Ba2RuNbO6 [P4/mmm] by DFT-PBE → cell volume (10 atoms) 137.2 Å³, volume per atom 13.72 Å³
Mg5CBi2 [C2/m] by r²SCAN+rVV10 → volume of the conventional unit cell (Z = 4) 763.8 Å³
C28H24N2O4S4 [P-1] by rVV10 → volume of the conventional unit cell (62 atoms) 621.4 Å³
Sc2CrNi9 [P4/mmm] by DFT-PBEsol → unit-cell volume (Z = 1) 139.4 Å³
Sc2N [R-3m] by DFT-r2SCAN → cell volume (hexagonal axes, Z = 3) 143.6 Å³
CaSrSc4O8 [P-31m] by SCAN+rVV10 → volume of the conventional unit cell 226.5 Å³, number of formula units Z 1
In2AlN3 [C2/m] by DFT-PBE → cell volume V 280.5 Å³, number of formula units Z 4, volume per atom 11.69 Å³
ZnZr3Ti2 [P4/mmm] by r²SCAN-L → unit cell volume (6 atoms) 119.0 Å³
Sc6In2O [Fm-3m] by MACE-MPA-0 (machine-learned potential) → cell volume 735.6 Å³, number of atoms in the cell 36
MgCd3TeSe3 [R3m] by DFT-r2SCAN → cell volume (hexagonal axes) 714.4 Å³, number of atoms in the cell 24
HfTiC2 [P4/mmm] by DFT-PBEsol → unit cell volume 44.90 Å³, number of formula units Z 1
ZnAl2Se4 [P-42c] by DFT-r2SCAN → volume of the unit cell (Z = 2) 371.3 Å³
CdHgSTe [P4/mmm] by DFT-r2SCAN → unit cell volume 98.54 Å³, number of formula units Z 1
m-zirconia by DFT-r2SCAN → cell volume V 141.8 Å³, number of formula units Z 4
SrBi2O6 [P-31m] by BEEF-vdW → volume of the unit cell (Z = 1) 152.2 Å³
Ti4VN5 [Immm] by DFT-PBEsol → unit-cell volume 182.4 Å³, number of atoms in the cell 20
Hf4Zr3TiS16 [P-3m1] by r²SCAN+D3(BJ) → unit-cell volume 530.7 Å³, number of formula units Z 1
In2Ga3AlN6 [Cm] by DFT-PBEsol → unit-cell volume 300.9 Å³, number of atoms in the cell 24
Cd5HgS5Se [Pm] by DFT-r2SCAN → unit-cell volume 627.1 Å³, number of formula units Z 2
GeSSe [P3m1] by PBE+D3(BJ) → unit-cell volume 62.43 Å³, number of atoms in the cell 3
MnNi4P [P3m1] by DFT-r2SCAN → cell volume V (6 atoms) 68.04 Å³
NiMnWO6 [P-31c] by DFT-PBE → cell volume 187.2 Å³, number of formula units Z 2
alpha-quartz silica [P3_121] by rigid-ion Morse (force field) → volume of the unit cell (9 atoms) 114.1 Å³, volume per atom 12.68 Å³
Nb2W2SSe7 [Pm] by r²SCAN+D3(BJ) → unit cell volume 251.4 Å³, number of formula units Z 1